Simulation summary

[r²SCAN with HSE06 band edges] Ba2Si3O8 (space group P21), P on Si's site, site 2a at 0.15 0.02 0.39, in the growth that favours it most: formation energy (charge +1, Fermi level at VBM) = -2.98 eV, formation energy (charge -1, Fermi level at VBM) = 7.13 eV
[r²SCAN with HSE06 band edges] Zr(PO4)F (space group C2/c), F interstitial, in the growth environment that most promotes this defect: formation energy (charge 0, Fermi level at VBM) = 2.54 eV, formation energy (charge -1, Fermi level at VBM) = 3.48 eV
[r²SCAN with HSE06 band edges] defect chalcopyrite HgAl2Se4 (space group I-4), Mg replacing Al, 2c site (0, 0.5, 0.25), most favorable growth conditions for this defect: formation energy (charge +3, Fermi level at VBM) = 0.96 eV, formation energy (charge +1, Fermi level at VBM) = 1.36 eV, formation energy (charge 0, Fermi level at VBM) = 1.17 eV, formation energy (charge -1, Fermi level at VBM) = 1.83 eV
[r²SCAN with HSE06 band edges] Pb6B10O21 (space group P-1), Pb interstitial, in the growth environment that most promotes this defect: formation energy (charge -2, Fermi level at VBM) = 9.57 eV
[r²SCAN with HSE06 band edges] PtP2O6 (space group Pmna), C replacing O, at (0.25, 0.35, 0.25), Wyckoff 4g, synthesis conditions most conducive to this defect (remark: further charges may be stable): formation energy (charge 0, Fermi level at VBM) = 6.33 eV, formation energy (charge -1, Fermi level at VBM) = 8.32 eV, formation energy (charge -2, Fermi level at VBM) = 11.91 eV
[r²SCAN with HSE06 band edges] Li2CN2 (space group I4/mmm), vanadium replacing Li, in the growth environment that most promotes this defect: formation energy (charge +1, Fermi level at VBM) = 1.21 eV, formation energy (charge 0, Fermi level at VBM) = 4.47 eV, formation energy (charge -1, Fermi level at VBM) = 8.45 eV, formation energy (charge -2, Fermi level at VBM) = 13.29 eV
[r²SCAN with HSE06 band edges] Ta9VO25 (space group I-4), vanadium-on-Ta antisite defect, at (0.12, 0.68, 1.0), Wyckoff 8g, synthesis conditions most conducive to this defect: formation energy (charge 0, Fermi level at VBM) = 0.87 eV, formation energy (charge -1, Fermi level at VBM) = 3.49 eV, formation energy (charge -2, Fermi level at VBM) = 6.76 eV
[r²SCAN+rVV10 with HSE06 band edges] RbTi2Br9 (space group P2/c), Ba on Rb's site, in equilibrium with the phases into which the crystal would decompose: formation energy (charge +1, Fermi level at VBM) = -1.39 eV, formation energy (charge 0, Fermi level at VBM) = 0.50 eV
[r²SCAN with HSE06 band edges] BaGeSi3O9 (space group P-6c2), Si-on-Ge antisite defect, in the growth environment that most promotes this defect: formation energy (charge +1, Fermi level at VBM) = -0.75 eV
[r²SCAN with HSE06 band edges] SrLaInO4 (space group Pca21), In vacancy defect, in the growth environment that most promotes this defect (remark: further charges may be stable): formation energy (charge +1, Fermi level at VBM) = 3.39 eV, formation energy (charge 0, Fermi level at VBM) = 4.51 eV, formation energy (charge -1, Fermi level at VBM) = 5.68 eV, formation energy (charge -2, Fermi level at VBM) = 6.75 eV, formation energy (charge -3, Fermi level at VBM) = 8.27 eV
[r²SCAN with HSE06 band edges] TiGeO4 (space group P21/c), Ti-on-Ge antisite defect, in the growth environment that most promotes this defect (remark: further charges may be stable): formation energy (charge +2, Fermi level at VBM) = -0.14 eV, formation energy (charge 0, Fermi level at VBM) = -0.04 eV, formation energy (charge -1, Fermi level at VBM) = 3.44 eV
[r²SCAN+rVV10 with HSE06 band edges] LiTlHPO3 (space group C2), N replacing O, 4c position, (x, y, z) = (0.15, 0.56, 0.59), μi fixed by equilibrium with the crystal's decomposition products (remark: further charges may be stable): formation energy (charge +1, Fermi level at VBM) = 2.32 eV, formation energy (charge 0, Fermi level at VBM) = 3.57 eV, formation energy (charge -1, Fermi level at VBM) = 5.45 eV